- Fm-3m Pt(111) grown on Im-3m Ta(110): r2SCAN+rVV10 ideal work of separation (W_sep) 5.97 J/m², smallest cross-interface atomic separation 2.53 Å, Φ(Pt) − Φ(Ta) 0.733 eV
- Fm-3m PbS(100) grown on I-42d CdSnAs2(100): r2SCAN+rVV10 ideal work of separation (W_sep) 0.27 J/m², smallest cross-interface atomic separation 3.04 Å, interfacial dipole energy 0.28 eV
- Immm Nb3B4(001) grown on Pm-3m CsPbCl3(110): r2SCAN+rVV10 (remark: this method failed a lab check: work of separation) ideal work of separation (W_sep) 1.72 J/m²
- F-43m ZnTe(110) grown on F-43m TiPtGe(110): r2SCAN+rVV10 ideal work of separation (W_sep) 2.03 J/m², smallest cross-interface atomic separation 2.43 Å, interfacial dipole energy -0.275 eV